Calculated properties

compound & symmetry & system & method & result \\
\hline
TmCoSi & P4/nmm & - & r2SCAN meta-GGA & bulk modulus B0 101 GPa \\
CoFe3V2O10 & P1, No. 1 & - & r2SCAN+U & rigidity modulus 82 GPa; elastic modulus (E) 214 GPa \\
YScO2(O2) & Cm, No. 8 & substitutional Cl impurity at the O site, site 2a at 0.78 0 0.66 & r2SCAN with HSE06 band edges & ZPL position for electron capture by a center of charge +1 3.00 eV; classical barrier height Eb for radiationless electron capture at defect charge +1 0.07 eV \\
AgPtAsO6 & P-31c, No. 163 & - & HSE06 hybrid DFT & largest absolute integrated magnetization in any Ag atomic sphere 0.68 μ_B; largest absolute integrated magnetization in any O atomic sphere 0.13 μ_B \\